At the DFT-r2SCAN level, Hf3Rh2Cu (P4/mmm, no. 123) shows a resistivity × MFP, worst axis of 43.0 ×10⁻¹⁶ Ω m².
According to DFT-r2SCAN, LaAuZnAl2 (I-4m2, no. 119) has a resistivity × MFP, worst axis of 15.1 ×10⁻¹⁶ Ω m².
According to DFT-r2SCAN, La8Co4Ag (C2/m, no. 12) has a resistivity × MFP, worst axis of 40.7 ×10⁻¹⁶ Ω m² and a spin polarization of the current of 2 %.
According to DFT-r2SCAN, TaCrB2 (Amm2, no. 38) has a resistivity × MFP, worst axis of 11.8 ×10⁻¹⁶ Ω m².
According to DFT-r2SCAN, VMn2Co (P4/mmm, no. 123) has a resistivity × MFP, worst axis of 15.1 ×10⁻¹⁶ Ω m² and a spin polarization of the current of -4 %.
According to DFT-r2SCAN, La11Pd4Ag9 (Cmmm, no. 65) has a resistivity × MFP, worst axis of 33.7 ×10⁻¹⁶ Ω m².
According to DFT-r2SCAN, Pd2CuGe4 (R-3m) has a resistivity × MFP, worst axis of 15.2 ×10⁻¹⁶ Ω m².
According to DFT-r2SCAN, Rh3PtSi2 (Pmc21, no. 26) has a resistivity × MFP, worst axis of 22.1 ×10⁻¹⁶ Ω m².
According to DFT-r2SCAN, Ag5In (C2/m) has a resistivity × MFP, worst axis of 10.8 ×10⁻¹⁶ Ω m².
According to DFT-r2SCAN, La2Ru2Cu (C2/c, no. 15) has a resistivity × MFP, worst axis of 50.9 ×10⁻¹⁶ Ω m².
At the DFT-r2SCAN level, ZrNiPt6 (C2/m, no. 12) shows a resistivity × MFP, worst axis of 17.5 ×10⁻¹⁶ Ω m² and a spin polarization of the current of 10 %.
According to DFT-r2SCAN, V2PdN (R3m, no. 160) has a resistivity × MFP, worst axis of 18.0 ×10⁻¹⁶ Ω m².
At the DFT-r2SCAN level, Sc3NiCu2 (Cmmm) shows a resistivity × MFP, worst axis of 15.0 ×10⁻¹⁶ Ω m².
According to r2SCAN+rVV10, La6PdSb2 (P-62m, no. 189) has a resistivity × MFP, worst axis of 50.0 ×10⁻¹⁶ Ω m² and a spin polarization of the current of -4 %.
At the DFT-r2SCAN level, La2Ni5Al5 (Pm, no. 6) shows a resistivity × MFP, worst axis of 46.7 ×10⁻¹⁶ Ω m².
At the DFT-r2SCAN level, CaYSn2 (Pmc21, no. 26) shows a resistivity × MFP, worst axis of 45.4 ×10⁻¹⁶ Ω m².
According to DFT-r2SCAN, Cu5As (P-62m) has a resistivity × MFP, worst axis of 10.8 ×10⁻¹⁶ Ω m².
At the DFT-r2SCAN level, ScZnIn2 (Cmcm, no. 63) shows a resistivity × MFP, worst axis of 19.9 ×10⁻¹⁶ Ω m².
According to DFT-r2SCAN, Nb2FeRh9 (P4/mmm, no. 123) has a resistivity × MFP, worst axis of 13.4 ×10⁻¹⁶ Ω m² and a spin polarization of the current of -3 %.
According to DFT-r2SCAN, La4Ni (I4/m, no. 87) has a resistivity × MFP, worst axis of 23.0 ×10⁻¹⁶ Ω m².
According to DFT-r2SCAN, Y2Rh3IrGe4 (P-4m2, no. 115) has a resistivity × MFP, worst axis of 20.9 ×10⁻¹⁶ Ω m².
According to DFT-r2SCAN, Pd5Pt2Au5 (C2/m, no. 12) has a resistivity × MFP, worst axis of 11.8 ×10⁻¹⁶ Ω m².
At the DFT-r2SCAN level, Sc3In (Pmmn) shows a resistivity × MFP, worst axis of 39.7 ×10⁻¹⁶ Ω m² and a spin polarization of the current of 14 %.
According to DFT-r2SCAN, PtInGa3 (P21/m, no. 11) has a resistivity × MFP, worst axis of 26.6 ×10⁻¹⁶ Ω m².